{"compound": "SnMgAg2Se4", "space_group": "I-4, tetragonal", "method": "r2SCAN + SOC", "remark": "The undoped crystal's own electrons and holes change the coefficient by 10 μV/K or more up to 10¹⁹ per cm³ at 900 K, and the second set's often at heavier doping and lower temperature too. Those values hang on the gap, and on giving electrons and holes the same relaxation time. r2SCAN usually makes a gap too narrow. HSE06 gives these bands a gap of 1.27 eV", "undoped conductivity over relaxation time (600 K) [×10¹⁸ per Ω m s]": 0.0030, "undoped conductivity over relaxation time (900 K) [×10¹⁸ per Ω m s]": 0.065}
{"compound": "PdCs2I2Cl4", "space_group": "I4/mmm, tetragonal", "method": "HSE06 + SOC", "undoped conductivity over relaxation time (900 K) [×10¹⁸ per Ω m s]": 0.0061}
{"compound": "BaSr2As2", "space_group": "P-3m1", "method": "r2SCAN + SOC", "undoped conductivity over relaxation time (a, 900 K) [×10¹⁸ per Ω m s]": 0.00046, "undoped conductivity over relaxation time (c, 900 K) [×10¹⁸ per Ω m s]": 0.00064}
{"compound": "Ba2HfSe4", "space_group": "I4/mmm", "method": "HSE06 + SOC", "undoped conductivity over relaxation time (600 K) [×10¹⁸ per Ω m s]": 0.00025, "undoped conductivity over relaxation time (900 K) [×10¹⁸ per Ω m s]": 0.017}